Simulation summary

orthorhombic AsBiMg₂Rb₂ (space group Imma)
functional: r²SCAN+D4
remark: doubtful: it includes the strain energy of another functional's geometry
RbMgAs–RbMgBi mixing energy (P4/nmm endmembers as reference): 21.94 meV per atom